Calculated properties

- YNaK₂I₆ (R3): r²SCAN volume of the unit cell (hexagonal axes) 1313 Å³, number of formula units Z 3
- AlZn₂Ag₄ (Cmmm): PET-OMat-S (machine-learned potential) cell volume (14 atoms) 245.7 Å³
- Ga₂Pd₈Sb (C2/m): r²SCAN volume of the unit cell (Z = 2) 341.2 Å³
- CoLaSb (I4₁md): GGA-PBEsol cell volume V 274.5 Å³, number of atoms in the cell 12
- Ca2SnO4 (I4/mmm): rigid-ion Morse (force field) unit cell volume 191.8 Å³, number of formula units Z 2
- LaAsO (C2/m): r²SCAN unit cell volume (Z = 4) 253.4 Å³
- ReSiO₄ (Cmcm): r²SCAN volume of the unit cell (Z = 4) 270.5 Å³
- Cr₃VMo₂Nb₂C₄ (I4mm): GGA-PBEsol cell volume V 267.4 Å³, number of atoms in the cell 24